Task: estimate the OFR2 result for Th2Se5 (Pbcn, No. 60).
Answer: conventional cell volume (Z = 4) 667.2 Å³

Task: estimate the r2SCAN+U result for FeMoF6 (I4/m).
Answer: unit cell volume (Z = 2) 239.8 Å³

Task: estimate the r²SCAN result for Sn2PdEu (Cmcm, No. 63).
Answer: volume of the conventional unit cell (Z = 4) 386.9 Å³

Q: What does r2SCAN+rVV10 give for InI2Br (C2/m)?
A: The conventional cell volume is 682.2 Å³, the number of formula units Z is 4 and the volume per atom is 42.64 Å³.

Q: What does r2SCAN+U give for Nb2NiO6 (C2/m, No. 12)?
A: The unit cell volume (36 atoms) is 407.5 Å³.

Q: What does LDA give for Ag2SrTe2 (P-3m1, No. 164)?
A: The volume of the conventional unit cell (Z = 1) is 134.5 Å³.

Q: What does HSEsol give for GaNbHfC (P-6m2, No. 187)?
A: The unit cell volume is 118.8 Å³ and the number of atoms in the cell is 8.

Task: estimate the rMS-RPBEl result for TaNb2Ru (F-43m).
Answer: unit-cell volume 264.2 Å³, number of atoms in the cell 16 and volume per atom 16.51 Å³

Q: What does r²SCAN give for SrHfZrIr2 (I-4m2)?
A: The volume of the unit cell (Z = 2) is 228.9 Å³.

Q: What does LDA give for TaSiAs (P4/nmm, No. 129)?
A: The volume of the conventional unit cell is 93.77 Å³ and the number of atoms in the cell is 6.

Q: What does r2SCAN+rVV10 give for Ni4Ti2P3 (P2_1/m, No. 11)?
A: The conventional cell volume is 214.2 Å³ and the number of formula units Z is 2.

Task: estimate the r²SCAN result for Tb3Co4Ge13 (Pm-3n).
Answer: unit cell volume 665.6 Å³ and number of atoms in the cell 40

Q: What does HSE06 give for In2AlBNP3 (Cm, No. 8)?
A: The conventional cell volume (Z = 2) is 284.6 Å³.

Task: estimate the MACE-MPA-0 (machine-learned potential) result for AgSrO2 (Cmmm, No. 65).
Answer: volume of the conventional unit cell 255.7 Å³, number of formula units Z 4 and volume per atom 15.98 Å³

Task: estimate the r²SCAN result for ScRbO2 (P6_3/mmc, No. 194).
Answer: unit cell volume (Z = 2) 117.0 Å³ and volume per atom 14.62 Å³

Task: estimate the r²SCAN result for FeZrF6 (Fm-3m).
Answer: unit cell volume (32 atoms) 533.2 Å³